First-principles data

Cu2ZnSiSe2Te2 in Fmm2 by r²SCAN -> unit cell volume 762.0 Å³, number of atoms in the cell 32
HfS2 in R-3m by r2SCAN+D3(BJ) -> unit-cell volume (hexagonal axes) 205.7 Å³, number of atoms in the cell 9
Sn3GeTe4 in P3m1 by vdW-DF3-opt2 -> unit-cell volume 270.0 Å³, number of formula units Z 1
Cs3BaHTe2 in I4mm by r²SCAN -> unit cell volume 590.4 Å³, number of formula units Z 2, volume per atom 42.17 Å³
V2Si in I4/mcm by r²SCAN -> unit-cell volume (12 atoms) 157.3 Å³, volume per atom 13.11 Å³
Sr2Pt2GaAl in Ibam by PBEsol -> cell volume 546.0 Å³, number of atoms in the cell 24, volume per atom 22.75 Å³
Ga4PAs2Sb in I-42m by PBEsol -> unit-cell volume 373.2 Å³, number of atoms in the cell 16
BaAlGeH in P3m1 by HSE06 -> unit cell volume 85.52 Å³, number of atoms in the cell 4